compound  space group  functional  on-site magnetic moment m_Ru [μ_B]
Mn<sub>3</sub>RuTi<sub>4</sub>  Pmmm  r2SCAN meta-GGA  0.19